Simulation summary

Formula, Space group, Functional, Remark, Energy of mixing from NbO2 and WO2 in the R3m structure [meV/atom]
monoclinic niobium tungsten oxide NbWO4, Pm, rVV10, doubtful: the cell and its end members may not have kept one structure, -6.139